DFT results

Mn2Sc2S5 in P2/m by r²SCAN+rVV10 → maximum local magnetic moment 4.31 μ_B, magnetisation μ$_{0M}$ 0.00 T, magnetic energy difference ΔE = E$_{other}$ − E$_{FM}$ (lowest-energy other order) -54 meV per magnetic atom